CuZnAlSe3 in Cm; B3LYP; theoretical energy band gap: 2.09 eV
CaRhPdAl5 in Imm2; r2SCAN; interband ε$_2$ at 3 eV: 11; interband ε$_2$ at 5 eV: 5.9
Ga$_4$ScZr in Immm; r2SCAN; elastic tensor component C$_{44}$: 82.8 GPa; elastic tensor component C$_{55}$: 66.6 GPa; elastic tensor component C$_{66}$: 83.6 GPa
germanium-selenium-sulfur glass (21 at.% Ge, 22.1 at.% Se and 56.9 at.% S); HSE06 (remark: a learned potential made the glass); theoretical gap without tail states: 2.888 eV
B$_2$CrO$_6$Y in R$\bar{3}$; HSE06; theoretical energy band gap: 4.84 eV
Ca$_2$K$_3$PaSe$_6$ in C2/m; r²SCAN+rVV10; mean atomic volume: 29.2 Å³ per atom
GaAlN2 in P3m1, C on N's site, site 1b at 1/3 2/3 0.87; r²SCAN with HSE06 band edges; E$_{ZPL}$ (electron capture, initial charge 0): 2.79 eV; relaxation energy E$_{rel}$ (electron capture, initial charge 0): 0.52 eV; average phonon energy for electron capture in charge state 0: 68 meV; lower bound to the Huang-Rhys S factor for electron capture at a centre in charge state 0: 7.7; emission peak energy for radiative electron capture in charge state 0: 2.27 eV
ScNaAt4 in P2/m, no. 10; r²SCAN+rVV10; ΔE$_f$: -1.16 eV per atom
Sb$_2$Se$_5$Si$_2$Te in P1; rVV10; lowest q = 0 optical phonon frequency ν$_{opt}$ (minus sign if imaginary): 36.56 1/cm
BaY$_2$O$_4$ (barium yttrium oxide) in Pnma, neutral oxygen vacancy (V$_{O}$), 4c site (0.38, 0.25, 0.52), under O-rich conditions; r2SCAN; unrelaxed formation energy E$_f$: 7.12 eV; net magnetic moment change Δμ: 0.0 Bohr magnetons
Al$_2$As$_2$GaP in I$\bar{4}$m2, uniaxial strain ε = +1% along [001]; r2SCAN; lowest q = 0 optical phonon frequency ν$_{opt}$ (minus sign if imaginary): 91.34 1/cm; κ$_l$,avg (300 K): 35.80 W/(m·K); κ$_L$ perpendicular to c at 300 K: 39.81 W/(m·K); orientation-averaged phonon thermal conductivity at 300 K for isotopically pure material: 36.36 W/(m·K)
GaGeI3 in Cmcm; r²SCAN+rVV10; m$_h$* along a: 0.38 m_e; hole effective mass along [001]: 0.44 m_e; hole effective mass along the b axis: 0.63 m_e
Ta2Mo5 in C2/m; PET-OMAD-S (machine-learned potential) (remark: without LO-TO splitting); highest-frequency Γ mode without LO–TO splitting: 259 1/cm
BaGeO$_9$Si$_3$ in P$\bar{6}$c2, barium vacancy (V$_{Ba}$), in the growth limit that most favours this defect; r²SCAN with HSE06 band edges (remark: further charges may be stable); ΔE$_f$(q = -1) with the Fermi energy at the VBM: 5.79 eV; ΔE$_f$(q = -2) with the Fermi energy at the VBM: 7.69 eV
(101) Hf$_4$PSi surface in P4/mcc, 4.0 Å thick film; BLYP; electron work function: 2.87 eV
Ga$_3$PtY$_2$ in Cm; r2SCAN; absorption cross section per particle volume (C$_{abs}$/V) for a small sphere immersed in water, 400 to 700 nm: 16 μm²/μm³; absorption cross section per particle volume (C$_{abs}$/V) for a small sphere immersed in water, 700 to 1350 nm: 5.5 μm²/μm³